Simulation summary

Within r2SCAN, monoclinic Co2Ni8Pd (space group C2/m) is found to have a volume scaling exponent of the magnetic moment of 0.56 and a bulk modulus (K) of 216 GPa.
Within r2SCAN, orthorhombic Fe4Zn (space group Fmmm) is found to have an ε2^inter(3 eV) of 12 and an ε2^inter(5 eV) of 6.3.
Within r2SCAN+U, monoclinic FePO4·H2O (space group C2/c) is found to have an elastic modulus c11 of 172 GPa, an elastic modulus c12 of 82.2 GPa, an elastic modulus c13 of 36.9 GPa, an elastic modulus c22 of 133 GPa, an elastic modulus c23 of 37.0 GPa and an elastic modulus c33 of 110 GPa.
tetragonal AuAl8 (space group I4/mmm) was studied in MACE-MPA-0 (machine-learned potential), where its frequency of the lowest Γ-point optical mode (negative values denote imaginary frequencies) equals 43.37 cm⁻¹.
Within r2SCAN, orthorhombic Sn2GeAsP2 (space group Fmm2) is found to have a spectral reflectance R(λ) at 450 nm of 63 %, a spectral reflectance R(λ) at 550 nm of 53 %, a spectral reflectance R(λ) at 633 nm of 51 % and a spectral reflectance R(λ) at 650 nm of 51 %.
BaSbAs (space group Amm2) was studied in r2SCAN+rVV10, where its orbital-resolved DOS at EF for Ba 5d (eV⁻¹ per Ba atom) equals 0.21, its orbital-resolved DOS at EF for Sb 5s (eV⁻¹ per Sb atom) equals 0.006, its orbital-resolved DOS at EF for Sb 5p (eV⁻¹ per Sb atom) equals 0.31, its orbital-resolved DOS at EF for As 4s (eV⁻¹ per As atom) equals 0.028 and its orbital-resolved DOS at EF for As 4p (eV⁻¹ per As atom) equals 0.26.
A pair made of a C dopant on a N site and a S dopant on a N site (CN–SN) in gallium nitride (GaN) was studied in HSE06 (remark: the host may rearrange around C_N(+3)), where its pair binding energy (> 0 is attractive) for Fermi level at the valence band maximum equals -0.13 eV.
Bi5Ir2O12 (space group C2/m) was studied in r2SCAN, where its elastic modulus c44 equals 42.3 GPa, its elastic modulus c55 equals 39.2 GPa, its elastic modulus c66 equals 48.7 GPa, its elastic modulus c15 equals 21.8 GPa, its elastic modulus c25 equals -1.4 GPa and its elastic modulus c35 equals -3.7 GPa.
Within r2SCAN, orthorhombic ScTi2Pd2In3 (space group Amm2) (remark: metallic, and in good metals electrons carry most of the heat) is found to have a bulk/shear modulus ratio of 2.24, a compressional wave velocity of 4.72 km s⁻¹, a transverse acoustic velocity of 2.50 km s⁻¹, a mean acoustic wave velocity of 2.80 km s⁻¹, a TD of 313 K and a minimum lattice thermal conductivity κ_min of 0.77 W m⁻¹ K⁻¹.
Within r2SCAN shifted to the HSE06 gap, hexagonal FrPb(CO3)F (space group P-6m2) is found to have a photon energy at which the direct absorption coefficient reaches 1 μm⁻¹ of 5.34 eV, a theoretical E_onset − Eg of 0.74 eV, a photon energy at which the direct absorption coefficient reaches 10 μm⁻¹ of 5.45 eV, a direct-transition absorption coefficient α(589 nm) of 0.00 per μm and a theoretical maximum power conversion efficiency of a 0.5 μm thick solar cell from direct absorption of 0.0 %.
Within r2SCAN+rVV10, Cs2Hg3Ge2S8 (space group P-1) is found to have an average Cs Bader charge of 0.84 e, an average Hg Bader charge of 0.54 e, an average Ge Bader charge of 1.42 e and an average S Bader charge of -0.77 e.
Within DD-RSH-CAM, an O monovacancy (VO) in orthorhombic Ba2Al2O5 (space group Imma) (remark: further charges may be stable; The perfect crystal gains by a distortion that a defect or a carrier set off in another calculation, so it is probably unstable at 0 K, and these numbers are for the undistorted form; From another starting structure this defect rearranged the whole cell, so a lower form exists, its energies are upper limits, and its levels may be wrong) is found to have a trap level Et − Ev (2+/1+) of 2.82 eV, a trap depth Ec − Et (2+/1+) of 2.78 eV, a trap level Et − Ev (1+/0) of 3.25 eV and a trap depth Ec − Et (1+/0) of 2.35 eV.